compound; symmetry; system; theory; remark; result
Ir2Ge3; P63/mmc; -; DFT (r2SCAN); -; "elastic shear modulus 57 GPa; elastic modulus 154 GPa"
CdMgGe2As4; No. 82; holes; r²SCAN + spin-orbit coupling; The undoped crystal's own electrons and holes change the coefficient by 10 μV/K or more up to 10¹⁸ per cm³ at 900 K, and the second set's often at heavier doping and lower temperature too. Those values hang on the gap, and on giving electrons and holes the same relaxation time. r2SCAN usually makes a gap too narrow. HSE06 gives these bands a gap of 1.10 eV; "Seebeck coefficient S at T = 900 K and doping concentration 1e+18 cm⁻³ 514 μV/K; Seebeck coefficient S at T = 900 K and doping concentration 1e+19 cm⁻³ 449 μV/K; Seebeck coefficient S at T = 900 K and doping concentration 1e+20 cm⁻³ 266 μV/K; Seebeck coefficient S at T = 900 K and doping concentration 1e+21 cm⁻³ 120 μV/K"
AgCd2InS4; I-42m; at 3 GPa; SevenNet-l3i5+D3(BJ) (machine-learned potential); -; wavenumber of the lowest-lying optical phonon at the Brillouin zone centre (negative if imaginary) 27.94 1/cm
Sr6TaO8; Fm-3m; neutral Sr vacancy, Sr-rich; DFT (r2SCAN); -; E_f 0.11 eV
Al3Zn; No. 166; -; DFT (r2SCAN); -; "elastic shear modulus 38.8 GPa; elastic modulus 102 GPa; negative ratio of transverse to axial strain 0.31; theoretical density 3.89 g/cc; bulk modulus −V(∂P/∂V) 91.8 GPa; universal elastic anisotropy (A_U) 0.07"
Ag2B2SeTe3; No. 5; -; DFT (PBEsol); -; wavenumber of the lowest-lying optical phonon at the Brillouin zone centre (negative if imaginary) 32.34 1/cm
Ge3Sn; No. 160; -; DFT (PBEsol); -; θ_D from elastic constants 287.1 K
ScAs3O9; No. 9; -; DFT (r2SCAN); -; "energy above the convex hull 20 meV atom⁻¹; cohesive energy per atom 4.71 eV atom⁻¹; theoretical density 3.58 g/cc"
Rb6O(AsO4)Cl; F-43m; -; r²SCAN+rVV10; -; "electric field gradient V_zz at Rb 9.94 ×10²¹ V/m²; quadrupole asymmetry parameter for rubidium 0.59; magnitude of C_Q(Rb) 32.1 MHz; highest NQR transition frequency for Rb 16.9 MHz; electric field gradient V_zz at As 0.00 ×10²¹ V/m²; electric field gradient V_zz at Cl 0.00 ×10²¹ V/m²"
SrTe(100) with an YNiBi(100) overlayer; -; -; r²SCAN+rVV10 with HSE06 band edges; -; "valence band offset ΔE_v (positive if lower in SrTe) 1.98 eV; conduction band offset ΔE_c (positive if lower in SrTe) 0.00 eV"
Zr3C2; R-3m; -; DFT (r2SCAN); -; "elastic shear modulus 68.2 GPa; elastic modulus 177 GPa; negative ratio of transverse to axial strain 0.29; theoretical density 6.29 g/cc; bulk modulus −V(∂P/∂V) 141 GPa; universal elastic anisotropy (A_U) 4.1"
Ru2NdBa3O9; No. 176; -; r²SCAN shifted to the HSE06 gap; -; "n(0) 2.39; electronic contribution to the dielectric constant 5.71; 589 nm refractive index 2.40; birefringence in the long-wavelength limit 0.294; birefringence at 589 nm 0.619; direct absorption edge (α = 1 μm⁻¹) 1.72 eV"